intermetallic LaZn$_{2}$Sn$_{2}$ in I4/mmm, No. 139 by r2SCAN -> cell volume V (10 atoms) 238.8 Å³, volume per atom 23.88 Å³
Pd in Fm-3m, No. 225 by PBEsol -> cell volume V (4 atoms) 58.39 Å³
cubic spinel Ge$_{3}$N$_{4}$ by vdW-DF-cx -> cell volume V 560.0 Å³, number of formula units Z 8, volume per atom 10.00 Å³
intermetallic NiFe$_{2}$ in P-3m1, No. 164 by EAM (force field) -> cell volume V (Z = 1) 34.27 Å³